Simulation summary

When the (110) facet of NbPtSi in Pnma (8.2 Å film) is calculated with DFT (r2SCAN), the surface energy is 2.33 J/m2.